Calculated properties

| Compound | Symmetry | Theory | Remark | Result |
|---|---|---|---|---|
| Fe2Rh5Pt | I4/mmm, tetragonal | DFT (r2SCAN) | - | elastic constant C11 435 GPa; elastic constant C12 111 GPa; elastic constant C13 196 GPa; elastic constant C33 355 GPa; elastic constant C44 172 GPa; elastic constant C66 86.3 GPa |
| Mg3(PO4)2·8H2O | C2/c | r2SCAN+rVV10 | - | elastic constant C11 128 GPa; elastic constant C12 26.1 GPa; elastic constant C13 43.4 GPa; elastic constant C22 80.4 GPa; elastic constant C23 17.3 GPa; elastic constant C33 127 GPa |
| Ru6Al5As | Immm | DFT (r2SCAN) | - | elastic constant C11 392 GPa; elastic constant C12 150 GPa; elastic constant C13 141 GPa; elastic constant C22 378 GPa; elastic constant C23 147 GPa; elastic constant C33 388 GPa |
| Y6PtI10 | P-1, triclinic | r2SCAN+rVV10 | - | elastic constant C45 1.1 GPa; elastic constant C46 -1.3 GPa; elastic constant C56 -0.3 GPa |
| CaAl2SiO6 | C2, monoclinic | DFT (r2SCAN) | - | elastic constant C11 264 GPa; elastic constant C12 96.9 GPa; elastic constant C13 90.1 GPa; elastic constant C22 263 GPa; elastic constant C23 92.3 GPa; elastic constant C33 290 GPa |
| Mg7Al | I4/mmm, tetragonal | DFT (r2SCAN) | - | elastic constant C11 68.5 GPa; elastic constant C12 31.3 GPa; elastic constant C13 30.2 GPa; elastic constant C33 68.8 GPa; elastic constant C44 30.8 GPa; elastic constant C66 30.6 GPa |
| CrGe2F6 | C2/c | r2SCAN+U+rVV10 | elastically unstable | elastic constant C11 46.5 GPa; elastic constant C12 0.3 GPa; elastic constant C13 -0.1 GPa; elastic constant C22 17.9 GPa; elastic constant C23 6.2 GPa; elastic constant C33 19.1 GPa |
| MgBe2Te3 | Cc | r2SCAN+rVV10 | - | elastic constant C46 -7.8 GPa |
| SrAl2As2O7 | R32, rhombohedral | DFT (r2SCAN) | - | elastic constant C11 143 GPa; elastic constant C12 67.9 GPa; elastic constant C13 35.1 GPa; elastic constant C33 106 GPa; elastic constant C44 15.9 GPa; elastic constant C14 4.7 GPa |
| Sr4InSn3 | Pmm2, orthorhombic | DFT (r2SCAN) | - | elastic constant C44 17.2 GPa; elastic constant C55 23.7 GPa; elastic constant C66 32.4 GPa |
| BaSr2Ca | Fm-3m, cubic | DFT (r2SCAN) | - | elastic constant C11 16.8 GPa; elastic constant C12 9.9 GPa; elastic constant C44 13.9 GPa |
| CoPt2Zn | P4/mmm, tetragonal | DFT (r2SCAN) | - | elastic constant C11 375 GPa; elastic constant C12 102 GPa; elastic constant C13 167 GPa; elastic constant C33 277 GPa; elastic constant C44 97.5 GPa; elastic constant C66 61.1 GPa |
| Ag3IrF7 | Cm, monoclinic | PBEsol+U | - | elastic constant C46 -8.1 GPa |
| Nb3Se4 | P6_3/m, hexagonal | DFT (r2SCAN) | - | elastic constant C11 111 GPa; elastic constant C12 38.5 GPa; elastic constant C13 63.9 GPa; elastic constant C33 170 GPa; elastic constant C44 62.1 GPa |
| GeAs2O7 | P-1, triclinic | DFT (r2SCAN) | - | elastic constant C44 63.4 GPa; elastic constant C55 51.4 GPa; elastic constant C66 34.9 GPa; elastic constant C14 10.9 GPa; elastic constant C15 12.6 GPa; elastic constant C16 -11.7 GPa |
| NaNi(SO4)F·2H2O | P2_1/m, monoclinic | r2SCAN+U | - | elastic constant C44 22.0 GPa; elastic constant C55 26.0 GPa; elastic constant C66 25.9 GPa; elastic constant C15 -12.8 GPa; elastic constant C25 -10.3 GPa; elastic constant C35 -8.6 GPa |